Simulation summary

When CuGa4Y2Zn3 in P-4m2, no. 115 is calculated with r2SCAN meta-GGA, the elastic constant (C11) is 148 GPa, the elastic constant (C12) is 41.0 GPa, the elastic constant (C13) is 74.9 GPa, the elastic constant (C33) is 134 GPa, the elastic constant (C44) is 49.9 GPa and the elastic constant (C66) is 48.0 GPa.
When ordered In0.5GaAl0.5O3 in C2/c, no. 15 is calculated with r2SCAN meta-GGA, the elastic constant (C11) is 268 GPa, the elastic constant (C12) is 106 GPa, the elastic constant (C13) is 126 GPa, the elastic constant (C22) is 290 GPa, the elastic constant (C23) is 142 GPa and the elastic constant (C33) is 359 GPa.
When Al8Pd3Y3 in C2/m, no. 12 is calculated with r2SCAN meta-GGA, the elastic constant (C44) is 70.4 GPa, the elastic constant (C55) is 38.0 GPa, the elastic constant (C66) is 57.8 GPa, the elastic constant (C15) is -8.5 GPa, the elastic constant (C25) is -20.7 GPa and the elastic constant (C35) is 19.7 GPa.
We ran r2SCAN+U on FeSiO3 in C2/c and found that its elastic constant (C11) is 173 GPa, its elastic constant (C12) is 70.4 GPa, its elastic constant (C13) is 60.0 GPa, its elastic constant (C22) is 146 GPa, its elastic constant (C23) is 79.5 GPa and its elastic constant (C33) is 270 GPa.
When Nb2V4W3 in P-3m1, no. 164 is calculated with r2SCAN meta-GGA, the elastic constant (C11) is 281 GPa, the elastic constant (C12) is 190 GPa, the elastic constant (C13) is 208 GPa, the elastic constant (C33) is 267 GPa, the elastic constant (C44) is 57.1 GPa and the elastic constant (C14) is -28.3 GPa.
When ordered YAgTe0.5Se1.5 in Cm, no. 8 is calculated with r2SCAN+rVV10, the elastic constant (C46) is -2.3 GPa.
We ran r2SCAN+rVV10 on C20H26O16Zn2 in P-1, no. 2 and found that its elastic constant (C11) is 26.7 GPa, its elastic constant (C12) is 24.9 GPa, its elastic constant (C13) is 13.8 GPa, its elastic constant (C22) is 78.1 GPa, its elastic constant (C23) is 36.5 GPa and its elastic constant (C33) is 82.7 GPa.
When Ca2MgS3 in Immm, no. 71 is calculated with r2SCAN meta-GGA, the elastic constant (C11) is 128 GPa, the elastic constant (C12) is 29.4 GPa, the elastic constant (C13) is 42.7 GPa, the elastic constant (C22) is 133 GPa, the elastic constant (C23) is 29.1 GPa and the elastic constant (C33) is 128 GPa.
We ran r2SCAN meta-GGA on LaNi3Ga2 in P6/mmm and found that its elastic constant (C11) is 182 GPa, its elastic constant (C12) is 84.5 GPa, its elastic constant (C13) is 95.3 GPa, its elastic constant (C33) is 215 GPa and its elastic constant (C44) is 45.8 GPa.
We ran r2SCAN meta-GGA on Ge2Si2Y3 in C2/m, no. 12 and found that its elastic constant (C46) is 0.0 GPa.
When InPdYZn in F-43m, no. 216 is calculated with r2SCAN meta-GGA, the elastic constant (C11) is 119 GPa, the elastic constant (C12) is 82.6 GPa and the elastic constant (C44) is 43.5 GPa.
We ran r2SCAN meta-GGA on O6ScTeY in P-31c, no. 163 and found that its elastic constant (C11) is 282 GPa, its elastic constant (C12) is 127 GPa, its elastic constant (C13) is 101 GPa, its elastic constant (C33) is 174 GPa, its elastic constant (C44) is 84.1 GPa and its elastic constant (C15) is 17.8 GPa.